Simulation summary

PBE run on monoclinic Be4IBrF6 (Cm) finished: total spin moment = 0.00 μB per formula unit
r²SCAN+rVV10 run on cubic MgPo (F-43m) finished: net magnetic moment = 0.00 μB/formula unit
r²SCANh run on tetragonal GeV4Se8 (I-4m2) (remark: the magnetic order is undecided) finished: magnetic moment = 0.00 μB/formula unit
r2SCAN run on rhombohedral Ba2Pt3SbO12 (R-3m) finished: total spin moment = 3.00 μB per formula unit
PBE run on cubic ThPt (Pm-3m) finished: net moment = 0.00 μB/formula unit
r2SCAN run on rhombohedral NiPd6Cu7 (R-3) (remark: the magnetic order is undecided) finished: net magnetic moment = 0.99 μB/formula unit
r2SCAN run on hexagonal NiPdSi (P-62m) finished: net magnetic moment = 0.00 μB/formula unit
r²SCAN+rVV10 run on cubic LiMn3VN4 (P-43m) finished: total spin moment = 0.00 μB per formula unit
r2SCAN run on monoclinic La2CuRuO6 (P21/m) (remark: the magnetic order is undecided) finished: magnetic moment = 0.00 μB per formula unit
r2SCAN run on Li3PaNp3S8 (R-3m) finished: total spin moment = 0.00 μB/formula unit
r2SCAN run on rhombohedral NiPd2Sn4 (R-3m) finished: magnetic moment per formula unit = 0.00 μB
r2SCAN run on cubic GdB6 (Pm-3m) finished: magnetic moment = 0.00 μB per formula unit
HSE06 run on orthorhombic FePd3Cu (Cmcm) finished: total magnetic moment per formula unit = 4.42 μB
PBEsol run on tetragonal RhCo2Sn (P4/mmm) (remark: another spin order may be lower) finished: total magnetic moment = 2.87 μB per formula unit
LDA run on cubic MnRhCoSi (F-43m) finished: total magnetic moment = 4.98 μB/formula unit
r²SCAN+rVV10 run on orthorhombic CsNpSeF2 (Cmcm) finished: magnetic moment = 4.0 μB/formula unit
r²SCAN+rVV10 run on triclinic NaCu2VSe4 (P1) finished: magnetic moment per formula unit = 0.00 μB
r2SCAN run on tetragonal BaTe3 (P-421m) finished: total magnetic moment = 0.00 μB per formula unit
LDA run on tetragonal CoPt2Ni (P4/mmm) finished: total magnetic moment = 3.09 μB/formula unit
r2SCAN run on alpha-AgSO4 (C2/c) finished: total spin moment = 0.00 μB/formula unit
r²SCAN+U run on tetragonal CuCoInO4 (P4122) finished: magnetic moment = 0.00 μB/formula unit
LDA run on tetragonal MnFeCoPt (I-4m2) (remark: not the ground state) finished: magnetic moment per formula unit = 2.46 μB
PBEsol+SOC run on CrZn (Pm-3m) finished: magnetic moment = 0.00 μB per formula unit
r2SCAN run on hexagonal Co3Ir (P-6m2) finished: magnetic moment = 6.1 μB/formula unit
PBEsol run on cubic ScCo2 (Fd-3m) finished: net magnetisation per formula unit = 1.36 μB
r2SCAN run on tetragonal Li2ReRuP2 (P-4m2) finished: magnetic moment = 0.00 μB/formula unit
r2SCAN run on tetragonal Rb2TeO4 (P4122) finished: magnetic moment per formula unit = 0.00 μB
r²SCAN+rVV10 run on Ba8P5 (C2/m) finished: magnetic moment = 0.96 μB per formula unit
BEEF-vdW run on tetragonal YPd4Al8 (I4/mmm) finished: net moment per formula unit = 0.00 μB
PBEsol run on rhombohedral Ba6La2Au3 (R-3m) finished: magnetic moment = 0.00 μB per formula unit
r2SCAN run on cubic Cu3Be (Fm-3m) finished: net moment = 0.00 μB/formula unit
HSE06 run on trigonal MgNiO2 (P3m1) (remark: another spin order may be lower) finished: magnetic moment = 2.0 μB per formula unit